First-principles data

According to PET-MAD-S 1.6 (machine-learned potential), Cu₆Ti₂W (P6/mmm) has a cell volume V (9 atoms) of 116.8 Å³ and a volume per atom of 12.97 Å³. According to DFT-LDA, HfS₄Sn (R3m) has a cell volume V (hexagonal axes, 18 atoms) of 370.6 Å³ and a volume per atom of 20.59 Å³. According to HSE06 hybrid DFT, BAl2PAs2 (Immm) has a cell volume V (12 atoms) of 189.1 Å³. According to DFT (PBEsol), post-perovskite calcium ruthenium trioxide has a cell volume V of 218.2 Å³ and a number of formula units Z of 4. According to r2SCAN+rVV10, CoPt2Hf3Se12 (P-31m) has a cell volume V of 403.9 Å³ and a number of formula units Z of 1. According to r2SCAN meta-GGA, Ba₂F₂Fe₂OSe₂ (I4/mmm) has a cell volume V (18 atoms) of 343.8 Å³ and a volume per atom of 19.10 Å³. At the r2SCAN meta-GGA level, AlIn₃NPSb₂ (Pm) shows a cell volume V (Z = 1) of 199.9 Å³ and a volume per atom of 24.98 Å³. According to r2SCAN+rVV10, NiO₁₄Re₂TeZn₂ (P-31c) has a cell volume V of 501.6 Å³, a number of atoms in the cell of 40 and a volume per atom of 12.54 Å³. According to r2SCAN meta-GGA, HfSi₆Zr₂ (Cmcm) has a cell volume V of 596.2 Å³ and a number of atoms in the cell of 36. At the r2SCAN meta-GGA level, Fe₉Sn₇ (R-3m) shows a cell volume V (hexagonal axes, 48 atoms) of 826.1 Å³. At the r2SCAN meta-GGA level, CRe₂Si₂Y (P4/mmm) shows a cell volume V (6 atoms) of 89.52 Å³ and a volume per atom of 14.92 Å³. At the r2SCAN+rVV10 level, HgMg₃S₆Zn₂ (P3m1) shows a cell volume V of 263.0 Å³ and a number of atoms in the cell of 12. According to PET-OMat-S (machine-learned potential), C₂SiW (P3m1) has a cell volume V (4 atoms) of 46.94 Å³. At the MACE-MPA-0 (machine-learned potential) level, TiMoCN (P3m1) shows a cell volume V (Z = 1) of 41.01 Å³. According to PET-OMat-S (machine-learned potential), rock salt cobalt monoxide (Fm-3m) (remark: not the ground state) has a cell volume V of 78.93 Å³, a number of atoms in the cell of 8 and a volume per atom of 9.866 Å³. According to r2SCAN+rVV10, TlAg2PSe4 (I-42m) has a cell volume V of 401.0 Å³ and a number of formula units Z of 2.